Simulation summary

## NaTlBaCl6 (sodium thallium barium chloride) in P312
r2SCAN+rVV10 results
conduction-band density-of-states effective mass: 0.94 mₑ
effective density of states at the conduction band edge at 300 K: 2.3e+19 cm⁻³
gap to the next-higher conduction band: 3.85 eV
hole effective mass mh*: 11 mₑ
m*_DOS,h: 19 mₑ
effective density of states in the valence band at 300 K: 2e+21 cm⁻³

## BrIS2Tb2 in Pmm2
r2SCAN+rVV10 results
remark: 4f levels left out
E_hull: 12 meV per atom
D_calc: 5.14 g cm⁻³
formation energy E_f calculated with spin–orbit coupling (SOC): -2.175 eV/atom

## Mg5TeSe3S in Cm
HSE06+D3 results
calculated minimum direct band gap: 1.94 eV
calculated E_gap with SO coupling: 1.76 eV
D_calc: 4.33 g cm⁻³
energy relative to competing phases: 36 meV per atom

## MgPd4Zn3 intermetallic in P4/mmm, Pd_Mg^{0} defect, 32-site supercell
DFT-r2SCAN results
mean density of states in a window of roughly ±0.4 eV centred on EF: 0.233 states/eV per atom

## RbNaMgCl4 (rubidium sodium magnesium chloride) in P21/c
Boltzmann equation in r2SCAN results
mean relative phonon linewidth at 300 K (BTE, r2SCAN): 15.96 %

## Zr3Ta2Ga3 in P63/mcm
DFT-r2SCAN results
average Bader volume per Zr atom: 17.3 Å^3
average Bader volume per Ta atom: 17.9 Å^3
average Bader volume per Ga atom: 20.8 Å^3

## O7SbSm3 in Cmcm
DFT-r2SCAN results
r.m.s. amplitude of vibration of oxygen parallel to the a axis at 298 K: 0.094 Å
b-axis RMS displacement of O at 298 K: 0.083 Å
rms vibrational amplitude of oxygen in the c direction at 298 K: 0.075 Å

## CsNaNpF6 (cesium sodium neptunium fluoride) in P-31c
DFT-r2SCAN results
magnetization M: 0.3 μB per atom